First-principles data

| formula | space group | theory | isochoric heat capacity (50 K) [J/(mol K)] | isochoric heat capacity (100 K) [J/(mol K)] | isochoric heat capacity (200 K) [J/(mol K)] | isochoric heat capacity (298 K) [J/(mol K)] | isochoric heat capacity (600 K) [J/(mol K)] | isochoric heat capacity (1000 K) [J/(mol K)] | experimental value |
|---|---|---|---|---|---|---|---|---|---|
| Al1 Ga1 O8 P2 | C2, #5 | r2SCAN | 35 | 77 | 142 | 186 | 253 | 280 | - |
| Ni1 Pd1 S4 | C2/c, #15 | r²SCAN+rVV10 | 29.4 | 67.2 | 112.2 | 130.2 | 144.0 | 147.6 | - |
| AgInTeS | Cc | r²SCAN+rVV10 | 45.2 | 71.2 | 89.6 | 94.8 | 98.4 | 99.2 | - |
| TeOF2 | P21 | r²SCAN+rVV10 | 20.8 | 42.8 | 68.8 | 81.6 | 94.0 | 97.6 | - |
| Cl6 Cs2 Cu1 Mn1 | P4/nmm, #129 | r²SCAN+U+rVV10 | 106 | 183 | 228 | 239 | 247 | 248 | - |
| Cs2S2O6 | P63mc | r2SCAN | 78 | 115 | 153 | 178 | 218 | 236 | - |
| monoclinic erbium niobate (ErNbO4) | - | r2SCAN | 17.4 | 48.6 | 90.6 | 113.4 | 138.0 | 145.2 | - |
| Sr2CaS3 | P-3m1 | r²SCAN+rVV10 | 34.8 | 90.0 | 129.6 | 140.4 | 147.0 | 148.8 | - |
| Al5 Ba5 Pb1 | P-6m2, #187 | r2SCAN | 131 | 202 | 250 | 263 | 272 | 273 | - |
| AgMnV2O7 | C2 | r²SCAN+U | 45 | 99 | 169 | 207 | 251 | 265 | - |
| Au2 Ca1 F8 | I422, #97 | r2SCAN | 59 | 125 | 197 | 230 | 261 | 270 | - |
| claudetite (arsenic(III) oxide) (As2O3) | - | r²SCAN+rVV10 | 22.5 | 45.0 | 76.5 | 94.5 | 115.0 | 121.0 | heat capacity = 22.86 cal/(mol K) (monoclinic, stable, 298 K) |
| Ag1 Al1 Hg2 S4 | I-42m, #121 | r2SCAN | 73.6 | 117.6 | 164.8 | 181.6 | 194.4 | 197.6 | - |
| LuScO3 (lutetium scandate) | P63cm, #185 | r2SCAN | 14.0 | 38.0 | 77.0 | 97.5 | 116.5 | 121.5 | - |
| Al2 Ca1 P4 Sr2 | C2/m, #12 | r2SCAN | 46.8 | 115.2 | 180.0 | 201.6 | 218.7 | 222.3 | - |
| Ca3 O6 Ru1 | P21/c, #14 | r2SCAN | 28 | 83 | 162 | 200 | 235 | 244 | - |
| B6 Ba7 O18 Zr1 | R-3, #148 | r2SCAN | 147 | 307 | 467 | 557 | 698 | 755 | - |
| Li8 O6 Pt1 | R-3, #148 | r2SCAN | 16 | 69 | 190 | 264 | 340 | 362 | - |
| Ga2Te5 | I4/m | r²SCAN+rVV10 | 84.7 | 135.8 | 162.4 | 168.7 | 172.9 | 174.3 | - |
| In2 O8 Sn1 Te1 | Cmmm, #65 | r2SCAN | 32 | 92 | 175 | 223 | 275 | 290 | - |
| Ba4 Hf3 O12 Ti1 | Amm2, #38 | r2SCAN | 92 | 214 | 350 | 412 | 472 | 488 | - |
| Ca2 Mn1 O8 Ta2 | C2/c, #15 | r²SCAN+U | 44 | 110 | 203 | 251 | 302 | 316 | - |
| ordered ZnTe0.5Se0.5 | Cm, #8 | r²SCAN+rVV10 | 18.6 | 35.0 | 45.2 | 47.6 | 49.4 | 49.6 | - |
| In2SbAs | P-4m2 | r²SCAN+rVV10 | 41.6 | 72.8 | 91.2 | 96.0 | 98.8 | 99.6 | - |